{"compound": "CuMgO2", "space_group": "P21/m", "method": "hybrid DFT (HSE06)", "calculated Eg [eV]": 3.53}
{"compound": "(C6H18N2)Cl2", "space_group": "P-1", "method": "hybrid DFT (HSE06)", "calculated Eg [eV]": 6.96}
{"compound": "NbVCrFe", "space_group": "F-43m", "method": "DFT (r2SCAN)", "calculated Eg [eV]": 0.00}
{"compound": "Co2AgPd", "space_group": "P21/m", "method": "hybrid DFT (HSE06)", "calculated Eg [eV]": 0.00}